{"compound": "La₂TiGaO₆", "space_group": "P4/mmm", "method": "PBEsol", "volume of the unit cell (10 atoms) [Å³]": 117.7}
{"compound": "GeSiN₂S", "space_group": "C2", "method": "r2SCAN+rVV10", "volume of the unit cell (Z = 12) [Å³]": 875.4}
{"compound": "MgZnGe₂O₆", "space_group": "R3", "method": "rigid-ion Morse (force field)", "volume of the unit cell (hexagonal axes) [Å³]": 294.8, "number of formula units Z": 3}
{"compound": "IrNi₂Pd₃", "space_group": "Amm2", "method": "r2SCAN", "volume of the unit cell (12 atoms) [Å³]": 164.0}
{"compound": "ordered Cs₁.₅K₁.₅As", "space_group": "P3m1", "method": "PBE", "volume of the unit cell (8 atoms) [Å³]": 355.8}
{"compound": "Yb₂(SeO₄)₃", "space_group": "P2₁/c", "method": "r2SCAN", "volume of the unit cell (68 atoms) [Å³]": 1142}
{"compound": "IrCoNiPdSi₈", "space_group": "R3m", "method": "r2SCAN+rVV10", "volume of the unit cell (hexagonal axes) [Å³]": 504.3, "number of atoms in the cell": 36}
{"compound": "YAlO3", "space_group": "R-3c", "method": "PBE", "volume of the unit cell (hexagonal axes) [Å³]": 311.9, "number of formula units Z": 6}
{"compound": "rock-salt SnTe", "method": "MACE-MPA-0 (machine-learned potential)", "volume of the unit cell (Z = 4) [Å³]": 261.8, "volume per atom [Å³]": 32.72}
{"compound": "ErTmPdPt", "space_group": "F4̄3m", "method": "PBE", "volume of the unit cell [Å³]": 331.4, "number of formula units Z": 4}
{"compound": "LiBaAs", "space_group": "P6̄m2", "method": "r2SCAN", "volume of the unit cell (3 atoms) [Å³]": 81.57}
{"compound": "CoNiGeSi", "space_group": "Pm", "method": "PBEsol", "volume of the unit cell (8 atoms) [Å³]": 98.04, "volume per atom [Å³]": 12.26}
{"compound": "Ni₂AuCuSn₄", "space_group": "P3̄m1", "method": "HSE06", "volume of the unit cell [Å³]": 148.8, "number of formula units Z": 1}
{"compound": "CaI₂", "space_group": "Pnnm", "method": "PET-MAD-S 1.6 (machine-learned potential)", "volume of the unit cell (Z = 2) [Å³]": 248.8}
{"compound": "TiNbO₄", "space_group": "I4̄m2", "method": "PBE", "volume of the unit cell [Å³]": 150.8, "number of formula units Z": 2}
{"compound": "Sr₂Fe₂O₅", "space_group": "P4/mmm", "method": "PBE", "volume of the unit cell (9 atoms) [Å³]": 115.0}
{"compound": "YSc₂Al₃N₆", "space_group": "P3̄m1", "method": "rVV10", "volume of the unit cell [Å³]": 128.1, "number of formula units Z": 1}
{"compound": "HgCd₂SSe₂", "space_group": "P3m1", "method": "PBEsol+D3", "volume of the unit cell (6 atoms) [Å³]": 161.8}
{"compound": "B-Ta₂O₅", "method": "r2SCAN", "volume of the unit cell [Å³]": 335.2, "number of atoms in the cell": 28}
{"compound": "Cs₈TaNbAs₂S₆", "space_group": "P1", "method": "HSE06+D3", "volume of the unit cell [Å³]": 626.8, "number of formula units Z": 1}
{"compound": "Ir₂CuGa", "space_group": "Fm3̄m", "method": "MS0", "volume of the unit cell (16 atoms) [Å³]": 207.5}
{"compound": "Ce4AsS3", "space_group": "I4/mmm", "method": "r2SCAN+rVV10", "volume of the unit cell [Å³]": 401.9, "number of atoms in the cell": 16, "volume per atom [Å³]": 25.12}
{"compound": "Nb3Se2", "space_group": "I4/mmm", "method": "rVV10", "volume of the unit cell [Å³]": 203.5, "number of formula units Z": 2}
{"compound": "Ca₂BiS", "space_group": "R3̄m", "method": "r2SCAN+rVV10", "volume of the unit cell (hexagonal axes) [Å³]": 329.2, "number of atoms in the cell": 12}
{"compound": "AgIn₅", "space_group": "I4/mcm", "method": "r2SCAN", "volume of the unit cell (24 atoms) [Å³]": 597.3, "volume per atom [Å³]": 24.89}
{"compound": "Fe2PtPdNi4", "space_group": "Pmmm", "method": "EAM (force field)", "volume of the unit cell [Å³]": 95.24, "number of atoms in the cell": 8, "volume per atom [Å³]": 11.90}
{"compound": "LiSbTe₂", "space_group": "R3̄m", "method": "PBEsol", "volume of the unit cell (hexagonal axes) [Å³]": 328.0, "number of formula units Z": 3, "volume per atom [Å³]": 27.33}
{"compound": "Mg₄Ta₂Pd₃Pt₃", "space_group": "P4/mmm", "method": "r2SCAN+rVV10", "volume of the unit cell (Z = 1) [Å³]": 186.8}
{"compound": "Ca₂CuNiSi₄", "space_group": "Imm2", "method": "PET-OMat-S (machine-learned potential)", "volume of the unit cell (Z = 4) [Å³]": 577.7}
{"compound": "In2Sb2PAs3", "space_group": "Pmm2", "method": "SevenNet-l3i5 (machine-learned potential)", "volume of the unit cell (8 atoms) [Å³]": 198.7}
{"compound": "RbTlTiO3", "space_group": "Cmcm", "method": "r2SCAN", "volume of the unit cell (24 atoms) [Å³]": 460.1}
{"compound": "Cu2Se", "space_group": "Pn-3m", "method": "PBEsol", "volume of the unit cell [Å³]": 136.0, "number of formula units Z": 2, "volume per atom [Å³]": 22.67}